{"formula": "Sr2PtAu", "sg": "P21/m", "xc": "r2SCAN meta-GGA", "unit-cell volume [Å³]": 222.2, "number of formula units Z": 2}
{"formula": "chromium telluride Cr3Te4", "sg": "No. 148", "xc": "PET-OMat-S (machine-learned potential)", "unit-cell volume (hexagonal axes, Z = 6) [Å³]": 960.4, "volume per atom [Å³]": 22.87}
{"formula": "nickel cadmium zinc selenide Ni2CdZn2Se5", "sg": "No. 119", "xc": "PET-OMat-S (machine-learned potential)", "unit-cell volume (20 atoms) [Å³]": 454.3}
{"formula": "Dy-Ni-Ga compound Dy3Ni6Ga2", "sg": "No. 229", "xc": "GGA-PBE", "unit-cell volume [Å³]": 698.7, "number of atoms in the cell": 44}
{"formula": "NiNb2O10S2", "sg": "No. 2", "xc": "r²SCAN+U", "unit-cell volume [Å³]": 193.9, "number of atoms in the cell": 15}
{"formula": "RbSeO2F", "sg": "P21/m", "xc": "r2SCAN meta-GGA", "unit-cell volume [Å³]": 201.1, "number of formula units Z": 2}
{"formula": "tungsten tantalum carbide W3Ta2C5", "sg": "No. 187", "xc": "HSE06 hybrid DFT", "unit-cell volume [Å³]": 106.9, "number of atoms in the cell": 10, "volume per atom [Å³]": 10.69}
{"formula": "HfSiO4", "sg": "No. 113", "xc": "GGA-PBEsol", "unit-cell volume (Z = 2) [Å³]": 121.8}
{"formula": "niobium germanide Nb3Ge", "sg": "No. 221", "xc": "PET-MAD-S 1.6 (machine-learned potential)", "unit-cell volume (4 atoms) [Å³]": 68.80}
{"formula": "sodium scandium indium sulfide Na2ScInS4", "sg": "No. 166", "xc": "r2SCAN meta-GGA", "unit-cell volume (hexagonal axes, 24 atoms) [Å³]": 492.7}
{"formula": "iron oxide Fe2O3", "sg": "No. 167", "xc": "GGA-PBEsol", "unit-cell volume (hexagonal axes) [Å³]": 252.7, "number of atoms in the cell": 30}
{"formula": "MgSeO4", "sg": "Cmcm", "xc": "r2SCAN meta-GGA", "unit-cell volume (Z = 4) [Å³]": 288.8, "volume per atom [Å³]": 12.03}
{"formula": "Y-Zn-Al compound Y2ZnAl3", "sg": "No. 194", "xc": "HSE06 hybrid DFT", "unit-cell volume (Z = 2) [Å³]": 241.2}
{"formula": "GeSn2C3", "sg": "No. 156", "xc": "MACE-MPA-0 (machine-learned potential)", "unit-cell volume [Å³]": 178.1, "number of atoms in the cell": 12}
{"formula": "TaNb2VO10", "sg": "Pm", "xc": "GGA-PBE", "unit-cell volume (Z = 1) [Å³]": 189.9}
{"formula": "Zn(CN)(NH2)", "sg": "Pmc21", "xc": "r²SCAN+rVV10", "unit-cell volume [Å³]": 137.0, "number of atoms in the cell": 12}
{"formula": "K2NiF4-type Ca2SiO4", "sg": "I4/mmm", "xc": "r2SCAN meta-GGA", "unit-cell volume [Å³]": 148.9, "number of atoms in the cell": 14}
{"formula": "gallium aluminum phosphide Ga2AlP3", "sg": "No. 36", "xc": "r2SCAN meta-GGA", "unit-cell volume (Z = 4) [Å³]": 488.9, "volume per atom [Å³]": 20.37}
{"formula": "orthorhombic Ta3N5", "xc": "SCAN", "unit-cell volume (Z = 4) [Å³]": 405.1}
{"formula": "gadolinium iron germanide GdFe2Ge2", "sg": "No. 139", "xc": "PET-OMat-S (machine-learned potential)", "unit-cell volume [Å³]": 164.9, "number of formula units Z": 2, "volume per atom [Å³]": 16.49}
{"formula": "LiBe2BO3F2", "sg": "No. 5", "xc": "r2SCAN meta-GGA", "unit-cell volume (36 atoms) [Å³]": 383.0}
{"formula": "SrRuSn2", "sg": "P21/m", "xc": "r2SCAN meta-GGA", "unit-cell volume (Z = 2) [Å³]": 207.8, "volume per atom [Å³]": 25.97}
{"formula": "magnesium vanadium niobium oxide Mg2V2Nb2O9", "sg": "No. 165", "xc": "PBE+U", "unit-cell volume (30 atoms) [Å³]": 344.7}
{"formula": "fluorite-type LuH2", "sg": "No. 225", "xc": "DFT-LDA", "unit-cell volume [Å³]": 119.2, "number of formula units Z": 4}
{"formula": "P2S3", "sg": "No. 14", "xc": "r²SCAN+rVV10", "unit-cell volume (20 atoms) [Å³]": 452.6}
{"formula": "Ti2SnMoP6O24", "sg": "No. 146", "xc": "r²SCAN+U+rVV10", "unit-cell volume (hexagonal axes) [Å³]": 1363, "number of formula units Z": 3, "volume per atom [Å³]": 13.36}
{"formula": "AuGeP2", "sg": "No. 122", "xc": "HSE06 hybrid DFT", "unit-cell volume (16 atoms) [Å³]": 331.2, "volume per atom [Å³]": 20.70}
{"formula": "Sb", "sg": "No. 140", "xc": "GGA-PBE", "unit-cell volume (32 atoms) [Å³]": 932.8}
{"formula": "Zr-In-Al compound Zr2InAl", "sg": "No. 123", "xc": "SG4", "unit-cell volume [Å³]": 80.24, "number of atoms in the cell": 4}
{"formula": "AuAg9In2", "sg": "Cmmm", "xc": "GGA-PBE", "unit-cell volume [Å³]": 446.3, "number of formula units Z": 2}
{"formula": "iridium platinum palladium silicide Ir2PtPdSi4", "sg": "No. 6", "xc": "DFT-LDA", "unit-cell volume [Å³]": 113.9, "number of formula units Z": 1, "volume per atom [Å³]": 14.24}
{"formula": "francium gadolinium silver chloride Fr2GdAgCl6", "sg": "No. 225", "xc": "r²SCAN+rVV10", "unit-cell volume (40 atoms) [Å³]": 1232}